Computed values

Compound, Symmetry, Method, Cell volume V [Å³], Number of atoms in the cell
IrBe2Al, #225, r2SCAN, 175.2, 16